First-principles data

## AlMoPt6 (#123)
DFT (r2SCAN) results
d_NN(Mo–Pt): 2.77 Å
d_NN(Pt–Al): 2.77 Å
minimum Pt–Pt interatomic distance: 2.77 Å

## HgIrO6Sr2 (#148)
DFT (r2SCAN) results
electron band mass: 1.10 mₑ

## Im-3m Mo(100) on I4/mmm Ba2ZrO4(001)
r²SCAN+rVV10 results
shortest distance across the interface: 1.97 Å
interface dipole: 3.46 eV

## ordered Hf0.5Zr0.5O2 (#7), La–Ga complex (La_Zr–Ga_Hf), ordered alloy
hybrid DFT (HSE06) results
remark: the host may rearrange around Ga_Hf–La_Zr(0)
(0/-2) transition level above the valence band: 1.49 eV
(0/-2) transition level below the conduction band: 4.10 eV